Simulation summary

PET-OMat-S (machine-learned potential) gives WMoRuCo5 in C2 a unit cell volume of 576.9 Å³, a number of formula units Z of 6 and a volume per atom of 12.02 Å³.
MACE-MPA-0 (machine-learned potential) predicts that C6H28N6S6Pb2 in P-1 has a unit cell volume (96 atoms) of 1182 Å³ and a volume per atom of 12.32 Å³.